## Mg5NbIr6 (Immm)
r2SCAN results
bulk modulus: 175 GPa

## amorphous silicon boron oxynitride (Si0.79B0.21O0.948N0.632)
r2SCAN+rVV10 results
remark: a learned potential made the glass
high-frequency relative permittivity (ε∞): 2.91
static dielectric constant ε0: 5.73

## Fr4Ag6S5 (P31m)
r2SCAN+rVV10 results
E above hull: 15 meV atom⁻¹
density: 5.58 g/cm³
SOC-corrected formation energy: -0.639 eV/atom

## Ba2ZnSbN (P21/m), holes in the valence band
HSE06 + spin-orbit coupling results
Seebeck coefficient α for a doping density of 1e+18/cm³ at 300 K: 458 μV K⁻¹
Seebeck coefficient α for a doping density of 1e+19/cm³ at 300 K: 265 μV K⁻¹
Seebeck coefficient α for a doping density of 1e+20/cm³ at 300 K: 101 μV K⁻¹
Seebeck coefficient α for a doping density of 1e+21/cm³ at 300 K: 13 μV K⁻¹